| Compound | Space group | Case | Theory | Surface ionization potential (semilocal DFT) [eV] | Surface semilocal EA [eV] |
|---|---|---|---|---|---|
| monoclinic La₂O₂(SeO₄) | C2/c | (3 1 0) slab, against: GaN | r²SCAN | 6.86 | 2.51 |
| monoclinic RbInO | C2/m | (1 0 0) slab | r2SCAN+rVV10 | 3.27 | 2.37 |
| orthorhombic CsYZnTe₃ | Cmcm | (0 1 0) slab | r2SCAN+rVV10 | 2.85 | 1.12 |